DFT results

Compound & Space group & System & Method & Result \\
\hline
In1 Ni9 Sn2 & P4/mmm & - & r2SCAN & E above hull 29 meV atom⁻¹; cohesive energy per atom 4.33 eV atom⁻¹; electronic density of states at the Fermi level N(EF) 0.68 per eV per atom; Sommerfeld parameter γ from the bare DOS at EF 19.2 mJ/(mol K²); volumetric mass density 9.68 g/cc; formation energy with SOC -0.098 eV atom⁻¹ \\
Ir5 Zr3 & Cmmm & - & r2SCAN & E above hull 37 meV atom⁻¹; cohesive energy per atom 7.44 eV atom⁻¹; electronic density of states at the Fermi level N(EF) 0.42 per eV per atom; Sommerfeld parameter γ from the bare DOS at EF 8.00 mJ/(mol K²); volumetric mass density 15.38 g/cc; formation energy with SOC -0.837 eV atom⁻¹ \\
Ni1 Te2 V1 & Pmna & - & r²SCAN+rVV10 & E above hull 13 meV atom⁻¹; cohesive energy per atom 4.12 eV atom⁻¹; electronic density of states at the Fermi level N(EF) 0.20 per eV per atom; Sommerfeld parameter γ from the bare DOS at EF 1.92 mJ/(mol K²); volumetric mass density 6.92 g/cc; formation energy with SOC -0.401 eV atom⁻¹ \\
C1 In2 N1 Ti6 & Fm-3m & - & PET-OMAD-S (machine-learned potential) & isotropically averaged linear thermal expansion coefficient (TEC) at room temperature 8.114 ×10⁻⁶ K⁻¹; overall Grueneisen parameter (T = 300 K) 1.480; Cp at room temperature 214.2 J/(mol K); absolute entropy at 298.15 K 250.0 J/(mol K) \\
Ag1 La2 P3 Pd4 & P-4m2 & - & r2SCAN & E above hull 141 meV atom⁻¹; cohesive energy per atom 4.66 eV atom⁻¹; electronic density of states at the Fermi level N(EF) 0.42 per eV per atom; Sommerfeld parameter γ from the bare DOS at EF 10.0 mJ/(mol K²); volumetric mass density 8.08 g/cc \\
Li3 O6 Pt1 Zn2 & C2/m & - & r2SCAN & E above hull 19 meV atom⁻¹; cohesive energy per atom 4.06 eV atom⁻¹; electronic density of states at the Fermi level N(EF) 0.41 per eV per atom; Sommerfeld parameter γ from the bare DOS at EF 11.5 mJ/(mol K²); volumetric mass density 6.55 g/cc; formation energy with SOC -1.540 eV atom⁻¹ \\
Ag1 Au2 In2 Ni1 & C2 & under biaxial strain of +1% in the (010) plane & PBEsol+DMFT & Sommerfeld coefficient 8.592 mJ/(mol K²) \\
YCuSn2 & P4/nmm & - & r2SCAN & E above hull 32 meV atom⁻¹; cohesive energy per atom 4.11 eV atom⁻¹; electronic density of states at the Fermi level N(EF) 0.45 per eV per atom; Sommerfeld parameter γ from the bare DOS at EF 4.20 mJ/(mol K²); volumetric mass density 7.22 g/cc; formation energy with SOC -0.479 eV atom⁻¹ \\
Sb2 Sc1 Y1 & P4/mmm & - & r²SCAN+rVV10 & E above hull 39 meV atom⁻¹; cohesive energy per atom 4.77 eV atom⁻¹; electronic density of states at the Fermi level N(EF) 0.13 per eV per atom; Sommerfeld parameter γ from the bare DOS at EF 1.20 mJ/(mol K²); volumetric mass density 5.70 g/cc; formation energy with SOC -1.231 eV atom⁻¹ \\
Cr1 Mn2 Si1(110) surface & Fm-3m & film thickness 3.9 Å & PBEsol+DMFT & Sommerfeld coefficient 36.260 mJ/(mol K²) \\
Hf2 La1 Ni1 & P4/mmm & - & PBEsol+DMFT & Sommerfeld coefficient 12.452 mJ/(mol K²) \\
Au2 P4 Sr1 & Fddd & - & r2SCAN & S_vib(50 K) 44.1 J/(mol K); S_vib(100 K) 100.1 J/(mol K); S_vib(200 K) 183.4 J/(mol K); S_vib(298 K) 242.9 J/(mol K); S_vib(600 K) 357.7 J/(mol K); S_vib(1000 K) 445.2 J/(mol K) \\